First-principles data

ZnInGaO4 (space group R3m, rhombohedral), Be(In) by DD-RSH-CAM => zero phonon line (electron capture at charge 0) 2.26 eV, relaxation energy (electron capture at charge 0) 1.35 eV, mean phonon energy (electron capture at charge 0) 49 meV, lower bound on the Huang Rhys factor (electron capture at charge 0) 27.6, classical barrier to nonradiative capture (electron capture at charge 0) 0.16 eV, emission peak if radiative (electron capture at charge 0) 0.92 eV
Sr7Sc2Hf4V2As2O17 (space group I4/mmm), double counting: following, bands: pbesol, kelvin: 600 by PBEsol+DMFT at 600 K => magnetic ions' share of the states at the poorer edge of the gap by DMFT, taken as 0 if there is no gap or a wide band sets it 0.00 %
Sr2MgFeO6 (space group Fm-3m, cubic) by r²SCAN+U => interband ε2 (0.5 eV) 9.2, interband ε2 (0.75 eV) 2.9, interband ε2 (1 eV) 1.3, interband ε2 (1.25 eV) 0.53, interband ε2 (1.5 eV) 0.29, interband ε2 (2 eV) 1.0
Mg4Zr4PdAu3In4 (space group P-43m, cubic) by r2SCAN meta-GGA => energy of mixing from MgZrPdIn and MgZrAuIn in the F-43m structure -7.803 meV/atom
AgBIF4 (space group C2/m) by r²SCAN+rVV10 => electron mass (along c) 0.12 m_e
KBiSnI6 (space group P312, trigonal) by r²SCAN+rVV10 => formation energy -0.75 eV/atom
MgZr2O5 (space group C2/c), (510) surface by r2SCAN meta-GGA (remark: perhaps lowered by a distortion) => surface energy 1.17 J/m2
Rb4B9S9 (space group P-1, triclinic) by r2SCAN meta-GGA => strongest infrared line 934 cm-1, strongest infrared line's intensity 743 km/mol, total infrared intensity 4613 km/mol, highest polar longitudinal frequency 1018 cm-1
Hf4Ti3 (space group P6_3/m, hexagonal) by r2SCAN meta-GGA => net magnetic moment 0.00 μB/atom
Tl3ZrF7 (space group R3m, rhombohedral) by r2SCAN meta-GGA => distance to the next valence band 0.17 eV
melt-quenched amorphous (SnO2)0.689(ZnO)0.219(Al2O3)0.093 by r²SCAN+rVV10 (remark: a learned potential made the glass) => Cahill-Pohl minimum thermal conductivity at 300 K 1.0 W/(m K), Cahill-Pohl minimum thermal conductivity at high temperature 1.2 W/(m K), longitudinal speed of sound 5.48 km/s, transverse speed of sound 2.87 km/s
Zr2Se (space group P6_3/mmc, hexagonal) by GFN1-xTB (tight binding) (remark: doubtful: it relaxed to a cell whose proportions differ from the given one's by over 8%) => calculated band gap 0.00 eV
CuSnIrS4 (space group Imma, orthorhombic) by r2SCAN meta-GGA => shear modulus 50.5 GPa, Young's modulus 129 GPa, Poisson ratio 0.28, density 6.34 g/cm³, hydrostatic bulk modulus 95.4 GPa, universal anisotropy index 0.15
Ca4Pt2N (space group I4/mmm) by r2SCAN meta-GGA => colour CIELAB (L*) 68, colour CIELAB (a*) 3, colour CIELAB (b*) -1, colour CIELAB (C*) 3
ordered AgInTe0.5Se1.5 (space group C2, monoclinic), p-type transport by HSE06+SOC => Seebeck coefficient at 300 K (doping 1e+18 per cm³) 420 μV/K, Seebeck coefficient at 300 K (doping 1e+19 per cm³) 240 μV/K, Seebeck coefficient at 300 K (doping 1e+20 per cm³) 118 μV/K, Seebeck coefficient at 300 K (doping 1e+21 per cm³) 43 μV/K
RhIrAl2 (space group Fm-3m, cubic) by r2SCAN meta-GGA => electrons per atom (filled shells, Rh 4d) 8.5, band centre from the Fermi level (filled shells, Rh 4d) -3.77 eV, electrons per atom (filled shells, Ir 5d) 8.2, band centre from the Fermi level (filled shells, Ir 5d) -3.97 eV, electrons per atom (filled shells, Al 3p) 2.1, band centre from the Fermi level (filled shells, Al 3p) -5.30 eV
ordered MgFeSn0.5Ge0.5 (space group P4mm, tetragonal) by DFT (PBEsol) => largest atomic moment 1.52 μB, magnetisation 0.00 T, size of the spin polarisation at Fermi level 0.00 %, lead of parallel spins over the best other order -44 meV per magnetic atom
ordered Sc0.6In0.2Al0.2N (space group R3m, rhombohedral) by r2SCAN meta-GGA => lowest optical phonon at the zone centre (negative if imaginary) 104.3 cm⁻¹, mean lattice thermal conductivity at 300 K 9.137 W/(m K), lattice thermal conductivity across the c axis at 300 K 10.22 W/(m K), lattice thermal conductivity along the c axis at 300 K 6.968 W/(m K), mean lattice thermal conductivity at 300 K with a single isotope of each element 9.142 W/(m K)
amorphous Si3N4, interstitial Mg, mean over sites, Fermi level at the valence band's top, against hcp Mg by r2SCAN meta-GGA (remark: the same calculation in HSE06 failed its lab check in oxides; a learned potential made the glass) => formation energy (charge +2) -2.18 eV, formation energy (charge +1) -0.62 eV, formation energy (charge 0) 1.24 eV
AgMnO2 (space group C2/m, monoclinic) by r²SCAN+U => electron density of states mass 1.6 m_e, effective density of conduction states at 300 K 5.1e+19 per cm³, distance to the next conduction band of its spin 1.12 eV, hole mass 2.4 m_e, hole density of states mass 4.1 m_e, effective density of valence states at 300 K 2.1e+20 per cm³
NbMn (space group Pm-3m), (211) surface, no spin by r2SCAN meta-GGA => surface energy 3.17 J/m2
KCd2Zn2P3 (space group R-3m) by r2SCAN meta-GGA => energy above competing phases 67 meV/atom, cohesive energy 2.31 eV/atom
Ca6P2N (space group P2_1/c, monoclinic) by r²SCAN+rVV10 => electrons per atom (filled shells, P 3p) 4.9, band centre from the Fermi level (filled shells, P 3p) -2.90 eV, electrons per atom (filled shells, N 2p) 4.9, band centre from the Fermi level (filled shells, N 2p) -2.74 eV
Pr2O2IBr (space group P4mm) by r²SCAN+rVV10 (remark: 4f levels left out) => energy above hull 9 meV/atom, density 6.11 g/cm³, formation energy with spin-orbit coupling -3.053 eV/atom